Calculated properties

| Compound | Space group | Case | Theory | Solution energy of Cr [eV] | Dissolution energy of chromium at saturation [eV] | Cr impurity relaxation volume Ω_rel [Å3] |
|---|---|---|---|---|---|---|
| Hf2Ti2N3 | C2/m | dilute Cr solute | r2SCAN | 1.22 | 1.22 | -1.8 |